Calculated properties

Within HSE06, the (10-4) surface plane of CaAlF5 [P21/c, monoclinic] (outermost layer 2 F, subsurface CaAlF, from the bulk band edges) is found to have a surface electron affinity of 0.24 eV.
Within r²SCAN+U, Rb5Np2Cl12 [P-1, triclinic] is found to have an abs(m_spin) on Np (SOC) of 3.16 μB and a total spin magnetization with SOC of 6.74 μB per formula unit.